an estimate of the branch point (r²SCAN+rVV10) gives Ge3Te2Se (space group P3m1) a branch-point energy EBP above the valence-band edge of -0.35 eV.